DFT results

1. RbP<sub>3</sub> (space group I4/mcm): DFT (PBEsol) lowest optical phonon frequency at Γ (imaginary shown as negative) 14.40 cm⁻¹